DFT results

crystal & space group & system & theory & remark & result \\
\hline
La5Zn2Sn & I4/mcm & copper atom occupying a zinc lattice site, sublattice concentration 1/8 & HSE06 & - & mean density of states in a window of roughly ±0.4 eV centred on EF 0.904 states/eV per atom \\
CaMg2Bi2 & P-3m1 & promethium atom occupying a calcium lattice site & r2SCAN+rVV10 with HSE06 band edges & further charges may be stable & number of unpaired non-4f electrons (q = +1) 0.00; number of unpaired non-4f electrons (q = 0) 1 \\
Ba2YSe3 & C2/m & T/K = 300 & r2SCAN+rVV10 & metallic, and in good metals electrons carry most of the heat; the lattice part leaves out scattering by electrons, so may be too high & κL ∥ a (within one 100 nm grain) 3.8 W/(m·K); b-axis lattice thermal conductivity of a single 100 nm grain 3.4 W/(m·K); κL along c in a single 100 nm grain 3.6 W/(m·K) \\
BaLaAl2Ge & Cmcm & - & r²SCAN & - & bulk modulus B 38 GPa \\
Ga2AlN3 & Imm2 & - & r²SCAN & - & effective electron mass in the a direction 0.23 m_e; me* along b 0.24 m_e; conduction-band effective mass along c 0.24 m_e \\
amorphous Al0.55Si0.45OxNy (N/(N+O) = 0.29) & - & - & r2SCAN+rVV10 & a learned potential made the glass; this method failed its lab check; its conductivities tend to be low & thermal conductivity (Allen-Feldman, 600 K) 1.57 W/(m·K) \\
SrGeOS & Pbcm & - & r²SCAN & - & strongest infrared line wavenumber 463 cm⁻¹; intensity of the strongest infrared line 727 km/mol; summed IR intensity ΣI_IR 2300 km/mol; maximum polar-mode LO frequency ωLO 647 cm⁻¹ \\
ordered Ga0.5Al0.5N & Pmc21 & - & r²SCAN & - & Psp 135 μC cm⁻²; upper limit of the energy barrier to polarisation reversal 209 meV atom⁻¹; polar well depth ΔE per atom (upper bound) 209 meV atom⁻¹; upper bound on the ideal switching field 42.3 MV/cm; energy difference ΔE (non-polar reference minus polar structure) 209 meV atom⁻¹ \\